First-principles data

Calculations on AlVSe4 [P2/m] with PBE+D3(BJ) yield a cell volume V (6 atoms) of 121.2 Å³.

With HSE06, we obtain for NbMo3 [P4/mmm] a cell volume V (Z = 1) of 63.59 Å³.

Calculations on ZnHfN2 [R-3m] with MS0 yield a cell volume V (hexagonal axes, 12 atoms) of 163.9 Å³ and a volume per atom of 13.66 Å³.

With MACE-MPA-0 (machine-learned potential), we obtain for Pb2SSe [Pmm2] a cell volume V of 116.1 Å³ and a number of formula units Z of 1.

With r²SCAN+rVV10, we obtain for Sc2CuGa3 [P3m1] a cell volume V (6 atoms) of 102.0 Å³ and a volume per atom of 16.99 Å³.

Calculations on ordered Sn0.5Si0.5O2 [I41md] with PBEsol yield a cell volume V (24 atoms) of 240.9 Å³ and a volume per atom of 10.04 Å³.

Calculations on AuCu3-type ThIn3 with r²SCAN yield a cell volume V (4 atoms) of 105.6 Å³.

Calculations on MgY2Te4 [C2/m] with HSE06 yield a cell volume V of 453.0 Å³ and a number of atoms in the cell of 14.

Calculations on ZnZrO3 [Pnma] with r²SCAN yield a cell volume V of 229.1 Å³ and a number of formula units Z of 4.

Calculations on RbKBiAs [P212121] with r²SCAN+rVV10 yield a cell volume V (Z = 4) of 597.9 Å³ and a volume per atom of 37.37 Å³.

With PET-OMat-S (machine-learned potential), we obtain for GaAlNP [Pmm2] a cell volume V of 61.97 Å³ and a number of formula units Z of 1.

Calculations on Ta4Cr3 [I4/mmm] with HSE06 yield a cell volume V (Z = 2) of 211.4 Å³.

With r²SCAN+U, we obtain for LiCo2CrO4 [C2/c] a cell volume V of 292.8 Å³ and a number of formula units Z of 4.

Calculations on Li2TaVO6 [R-3] with MACE-MPA-0+D3(BJ) (machine-learned potential) yield a cell volume V (hexagonal axes, Z = 3) of 301.3 Å³.

With rVV10, we obtain for Sn2AsPS6 [R3] a cell volume V (hexagonal axes, Z = 3) of 763.1 Å³ and a volume per atom of 25.44 Å³.

Calculations on CdTe (cadmium telluride) with PBE yield a cell volume V of 290.8 Å³, a number of formula units Z of 4 and a volume per atom of 36.35 Å³.

Calculations on Sr2CuNi2V3O12 [C2/c] with r²SCAN+U yield a cell volume V (160 atoms) of 2008 Å³.

With CAM-B3LYP, we obtain for Mg4ZnSSeTe3 [Cm] a cell volume V of 577.0 Å³ and a number of formula units Z of 2.

Calculations on chalcopyrite lithium gallium telluride with rVV10 yield a cell volume V (16 atoms) of 491.7 Å³.

Calculations on Rb2NaAgTiSe4 [C222] with r²SCAN+D3(BJ)-ATM yield a cell volume V of 553.5 Å³ and a number of atoms in the cell of 18.

With PET-OMat-S (machine-learned potential), we obtain for In7P2As3Sb2 [R3m] a cell volume V (hexagonal axes, Z = 3) of 1286 Å³.

Calculations on In2AlGaPAs3 [R3m] with PBE yield a cell volume V (hexagonal axes, 24 atoms) of 618.2 Å³ and a volume per atom of 25.76 Å³.

Calculations on BaO2 (barium peroxide) [Fm-3m] with LDA yield a cell volume V of 212.4 Å³ and a number of atoms in the cell of 12.

Calculations on GaAlSe3 [R3c] with MS-PBEl yield a cell volume V (hexagonal axes, Z = 6) of 636.6 Å³ and a volume per atom of 21.22 Å³.

Calculations on ZrTi2N [Cmmm] with HSE06 yield a cell volume V (Z = 2) of 119.8 Å³ and a volume per atom of 14.98 Å³.

With MACE-MPA-0 (machine-learned potential), we obtain for VAu6Li [P4/mmm] a cell volume V (8 atoms) of 138.0 Å³ and a volume per atom of 17.26 Å³.

With PBEsol, we obtain for Sc3Rh4Al [P4/mmm] a cell volume V of 122.8 Å³, a number of formula units Z of 1 and a volume per atom of 15.35 Å³.

With PBEsol, we obtain for half-Heusler lithium magnesium nitride a cell volume V (12 atoms) of 122.4 Å³.

With r²SCAN+rVV10, we obtain for TaSn3TeS5Se2 [Pm] a cell volume V of 299.4 Å³, a number of formula units Z of 1 and a volume per atom of 24.95 Å³.

Calculations on Mg(AsF6)2 (magnesium hexafluoroarsenate) [P-4m2] with HSE06+D3 yield a cell volume V (15 atoms) of 206.4 Å³.

With PBE, we obtain for TaVS5 [I4mm] a cell volume V of 448.5 Å³ and a number of atoms in the cell of 14.

With SevenNet-l3i5 (machine-learned potential), we obtain for ScTi2Cr3 [P4/mmm] (remark: not the ground state) a cell volume V of 90.31 Å³ and a number of atoms in the cell of 6.